Calculated properties

| crystal | space group | functional | result |
|---|---|---|---|
| 3c-Fe₇Se₈ | - | r2SCAN meta-GGA | volume of the unit cell 826.7 Å³; number of formula units Z 3 |
| GaBiS₄ | #65 | WC | unit cell volume (Z = 2) 281.5 Å³ |
| Au₂MgSiS₃Se | #8 | PET-OMat-S (machine-learned potential) | conventional cell volume 365.3 Å³; number of formula units Z 2 |
| ZnO (zinc oxide) | #136 | r²SCAN+D3(BJ) | volume of the unit cell 97.75 Å³; number of formula units Z 4 |